RuSbTe4 [Pca21, orthorhombic] | r2SCAN+rVV10 | cell volume V (Z = 12) 1981 Å³